Calculated properties

Formula  Method  Remark  Result
Fm-3m TaC(100) on P21/c As2S3(010)  r²SCAN+rVV10  this method failed a lab check: work of separation  ideal work of separation (W_sep) 0.81 J/m^2
P3121 Te(10-10) on P42/nmc HfO2(001)  r²SCAN+rVV10  -  ideal work of separation (W_sep) 0.31 J/m^2; shortest film–substrate distance 3.00 angstrom